formula, space group, case, method, remark, maximum zone-center phonon frequency (no LO-TO splitting) [cm⁻¹]
SrYAuS3, Cmcm, -, PET-OMat-S (machine-learned potential), without LO-TO splitting, 298
Ti7Ge4, "R-3m, rhombohedral", -, MACE-MPA-0 (machine-learned potential), without LO-TO splitting, 287
MnRuPdAl, "F-43m, cubic", at the lattice parameters of MnRuNiAl, DFT-PBEsol, without LO-TO splitting, 351
Mg2CoV2O8, "Cmce, orthorhombic", -, r2SCAN+U, without LO-TO splitting, 904
CuSeF, "C2/m, monoclinic", -, r2SCAN+rVV10, without LO-TO splitting, 318
Cs3SO4F, "P-43m, cubic", -, DFT (LDA), without LO-TO splitting, 1055
WRuCo2, "P4/mmm, tetragonal", -, BEEF-vdW, without LO-TO splitting, 247
Nb4CP2N, "P-3m1, trigonal", -, DFT-PBEsol, without LO-TO splitting, 623
ZrMoS3Te, P3m1, -, r2SCAN+D3(BJ), without LO-TO splitting, 440
SrAu2P, "I-4m2, tetragonal", -, BEEF-vdW, without LO-TO splitting, 280
3R-Lu2CCl2, -, -, SevenNet-l3i5+D3(BJ) (machine-learned potential), without LO-TO splitting, 448
CsTcF6, Fm-3m, -, DFT (r2SCAN), without LO-TO splitting, 667
TiSi, "P4/mmm, tetragonal", -, DFT (r2SCAN), without LO-TO splitting, 367
RbRuF6, R-3m, -, DFT (r2SCAN), has imaginary modes; without LO-TO splitting, 654
Sr2MnNbO6, "I4/m, tetragonal", -, r2SCAN+U, has imaginary modes; without LO-TO splitting, 823
Rh2As, Fm-3m, -, DFT (r2SCAN), without LO-TO splitting, 243